Ca<sub>2</sub>Ir<sub>2</sub>Ge<sub>2</sub>C (space group C2/m) by r²SCAN → distance to the convex hull 13 meV atom⁻¹, cohesive energy E<sub>c</sub> 5.46 eV atom⁻¹, D(E<sub>F</sub>) 0.42 per eV per atom, unrenormalised electronic heat capacity coefficient 7.00 mJ/(mol K²), mass per unit volume 8.11 g/cm^3, formation enthalpy with spin-orbit coupling -0.627 eV atom⁻¹
ordered Y<sub>2</sub>In<sub>0.5</sub>Ga<sub>0.5</sub> (space group P2<sub>1</sub>/m) by r²SCAN → distance to the convex hull 45 meV atom⁻¹, cohesive energy E<sub>c</sub> 4.11 eV atom⁻¹, D(E<sub>F</sub>) 0.40 per eV per atom, unrenormalised electronic heat capacity coefficient 2.85 mJ/(mol K²), mass per unit volume 5.33 g/cm^3
Sr3Au3Zn2 (space group Cmcm) by r²SCAN → distance to the convex hull 15 meV atom⁻¹, cohesive energy E<sub>c</sub> 2.98 eV atom⁻¹, D(E<sub>F</sub>) 0.54 per eV per atom, unrenormalised electronic heat capacity coefficient 10.24 mJ/(mol K²), mass per unit volume 8.08 g/cm^3, formation enthalpy with spin-orbit coupling -0.661 eV atom⁻¹
ScZrAg (space group C2/m) by r²SCAN → distance to the convex hull 52 meV atom⁻¹, cohesive energy E<sub>c</sub> 4.32 eV atom⁻¹, D(E<sub>F</sub>) 0.62 per eV per atom, unrenormalised electronic heat capacity coefficient 4.35 mJ/(mol K²), mass per unit volume 6.38 g/cm^3
FeTi<sub>3</sub>S<sub>6</sub> (space group R-3) by r²SCAN → distance to the convex hull 0.0 meV atom⁻¹, cohesive energy E<sub>c</sub> 5.04 eV atom⁻¹, D(E<sub>F</sub>) 0.35 per eV per atom, unrenormalised electronic heat capacity coefficient 8.4 mJ/(mol K²), mass per unit volume 3.70 g/cm^3; vs experiment: Fe0.3333TiS2 (alloy): Sommerfeld coefficient = 30 mJ/(mol K²)
Mg<sub>2</sub>WIr<sub>5</sub>B<sub>2</sub> (space group P4/mbm) by r²SCAN → distance to the convex hull 26 meV atom⁻¹, cohesive energy E<sub>c</sub> 6.40 eV atom⁻¹, D(E<sub>F</sub>) 0.18 per eV per atom, unrenormalised electronic heat capacity coefficient 4.1 mJ/(mol K²), mass per unit volume 15.06 g/cm^3, formation enthalpy with spin-orbit coupling -0.442 eV atom⁻¹
Y6Fe2Pd (space group Immm) by r²SCAN → distance to the convex hull 94 meV atom⁻¹, cohesive energy E<sub>c</sub> 4.36 eV atom⁻¹, D(E<sub>F</sub>) 0.81 per eV per atom, unrenormalised electronic heat capacity coefficient 17.19 mJ/(mol K²), mass per unit volume 5.55 g/cm^3
Co2MnGe (space group Fm-3m) by r²SCAN → distance to the convex hull 0.0 meV atom⁻¹, cohesive energy E<sub>c</sub> 4.41 eV atom⁻¹, D(E<sub>F</sub>) 0.31 per eV per atom, unrenormalised electronic heat capacity coefficient 2.92 mJ/(mol K²), mass per unit volume 8.87 g/cm^3
MgPtGa (space group P-62m) by r²SCAN → distance to the convex hull 23 meV atom⁻¹, cohesive energy E<sub>c</sub> 4.17 eV atom⁻¹, D(E<sub>F</sub>) 0.29 per eV per atom, unrenormalised electronic heat capacity coefficient 2.04 mJ/(mol K²), mass per unit volume 9.50 g/cm^3, formation enthalpy with spin-orbit coupling -0.737 eV atom⁻¹
GdPt<sub>2</sub>In (space group P6<sub>3</sub>/mmc) by r²SCAN → distance to the convex hull 0.0 meV atom⁻¹, cohesive energy E<sub>c</sub> 5.48 eV atom⁻¹, D(E<sub>F</sub>) 0.48 per eV per atom, unrenormalised electronic heat capacity coefficient 4.48 mJ/(mol K²), mass per unit volume 13.41 g/cm^3, formation enthalpy with spin-orbit coupling -0.997 eV atom⁻¹
Sc<sub>8</sub>AsTe<sub>4</sub>Se<sub>3</sub> (space group R-3m) by r²SCAN → distance to the convex hull 47 meV atom⁻¹, cohesive energy E<sub>c</sub> 4.78 eV atom⁻¹, D(E<sub>F</sub>) 0.48 per eV per atom, unrenormalised electronic heat capacity coefficient 18.2 mJ/(mol K²), mass per unit volume 5.36 g/cm^3, formation enthalpy with spin-orbit coupling -1.543 eV atom⁻¹
Y2Au4Ga3Ge (space group P-4m2) by r²SCAN → distance to the convex hull 42 meV atom⁻¹, cohesive energy E<sub>c</sub> 4.04 eV atom⁻¹, D(E<sub>F</sub>) 0.40 per eV per atom, unrenormalised electronic heat capacity coefficient 9.3 mJ/(mol K²), mass per unit volume 10.52 g/cm^3, formation enthalpy with spin-orbit coupling -0.638 eV atom⁻¹
CaAg<sub>2</sub> (space group Cmcm) by r²SCAN → distance to the convex hull 27 meV atom⁻¹, cohesive energy E<sub>c</sub> 2.86 eV atom⁻¹, D(E<sub>F</sub>) 0.42 per eV per atom, unrenormalised electronic heat capacity coefficient 2.97 mJ/(mol K²), mass per unit volume 6.22 g/cm^3
Ca<sub>5</sub>In<sub>2</sub>As (space group I4/mcm) by r²SCAN → distance to the convex hull 127 meV atom⁻¹, cohesive energy E<sub>c</sub> 2.90 eV atom⁻¹, D(E<sub>F</sub>) 0.46 per eV per atom, unrenormalised electronic heat capacity coefficient 8.56 mJ/(mol K²), mass per unit volume 3.46 g/cm^3
La<sub>2</sub>Rh<sub>2</sub>Ir<sub>3</sub>B<sub>4</sub> (space group Fmmm) by r²SCAN → distance to the convex hull 0.0 meV atom⁻¹, cohesive energy E<sub>c</sub> 6.71 eV atom⁻¹, D(E<sub>F</sub>) 0.33 per eV per atom, unrenormalised electronic heat capacity coefficient 8.5 mJ/(mol K²), mass per unit volume 11.58 g/cm^3, formation enthalpy with spin-orbit coupling -0.808 eV atom⁻¹
Cu<sub>8</sub>Zn<sub>7</sub>Mo<sub>12</sub>O<sub>48</sub> (space group P1) by r2SCAN+U → distance to the convex hull 16 meV atom⁻¹, D(E<sub>F</sub>) 0.09 per eV per atom, unrenormalised electronic heat capacity coefficient 16.5 mJ/(mol K²), mass per unit volume 5.00 g/cm^3
Sr4Ag2O (space group I4/mmm) by r²SCAN → distance to the convex hull 80 meV atom⁻¹, cohesive energy E<sub>c</sub> 3.19 eV atom⁻¹, D(E<sub>F</sub>) 0.35 per eV per atom, unrenormalised electronic heat capacity coefficient 5.74 mJ/(mol K²), mass per unit volume 4.63 g/cm^3
CaSc<sub>2</sub>Ru (space group P4/mmm) by r²SCAN → distance to the convex hull 84 meV atom⁻¹, cohesive energy E<sub>c</sub> 4.40 eV atom⁻¹, D(E<sub>F</sub>) 0.54 per eV per atom, unrenormalised electronic heat capacity coefficient 5.08 mJ/(mol K²), mass per unit volume 3.98 g/cm^3
Pd<sub>2</sub>Cu<sub>2</sub>Au<sub>7</sub> (space group Immm) by r²SCAN → distance to the convex hull 79 meV atom⁻¹, cohesive energy E<sub>c</sub> 3.64 eV atom⁻¹, D(E<sub>F</sub>) 0.31 per eV per atom, unrenormalised electronic heat capacity coefficient 8.1 mJ/(mol K²), mass per unit volume 15.6 g/cm^3, formation enthalpy with spin-orbit coupling -0.012 eV atom⁻¹
Cu<sub>9</sub>SbAs<sub>2</sub>S<sub>12</sub> (space group I-42m) by r²SCAN → distance to the convex hull 22 meV atom⁻¹, cohesive energy E<sub>c</sub> 3.57 eV atom⁻¹, D(E<sub>F</sub>) 0.06 per eV per atom, unrenormalised electronic heat capacity coefficient 3.6 mJ/(mol K²), mass per unit volume 4.59 g/cm^3, formation enthalpy with spin-orbit coupling -0.291 eV atom⁻¹
YMg<sub>2</sub>Sn (space group P4/mmm) by r²SCAN → distance to the convex hull 44 meV atom⁻¹, cohesive energy E<sub>c</sub> 3.16 eV atom⁻¹, D(E<sub>F</sub>) 0.31 per eV per atom, unrenormalised electronic heat capacity coefficient 2.96 mJ/(mol K²), mass per unit volume 4.45 g/cm^3, formation enthalpy with spin-orbit coupling -0.464 eV atom⁻¹
D8m pentatungsten trisilicide (W5Si3) by r²SCAN → distance to the convex hull 20 meV atom⁻¹, cohesive energy E<sub>c</sub> 6.89 eV atom⁻¹, D(E<sub>F</sub>) 0.46 per eV per atom, unrenormalised electronic heat capacity coefficient 8.64 mJ/(mol K²), mass per unit volume 14.58 g/cm^3, formation enthalpy with spin-orbit coupling -0.134 eV atom⁻¹; vs experiment: density = 14.4 g/cm³ (298 K), formation enthalpy = -170 kJ/mol
AgCrIO<sub>6</sub> (space group P-31c) by r²SCAN → distance to the convex hull 66 meV atom⁻¹, cohesive energy E<sub>c</sub> 3.60 eV atom⁻¹, D(E<sub>F</sub>) 0.25 per eV per atom, unrenormalised electronic heat capacity coefficient 5.22 mJ/(mol K²), mass per unit volume 5.74 g/cm^3, formation enthalpy with spin-orbit coupling -0.854 eV atom⁻¹
Zr<sub>2</sub>TiN (space group Immm) by r²SCAN → distance to the convex hull 31 meV atom⁻¹, cohesive energy E<sub>c</sub> 6.25 eV atom⁻¹, D(E<sub>F</sub>) 0.60 per eV per atom, unrenormalised electronic heat capacity coefficient 5.60 mJ/(mol K²), mass per unit volume 5.99 g/cm^3